At the HSE level, substitutional phosphorus on the sulfur site in 1T-zirconium disulphide (remark: further charges may be stable) shows a transition level above valence band (+3/-1) of 1.07 eV and a transition level below conduction band (+3/-1) of 0.61 eV.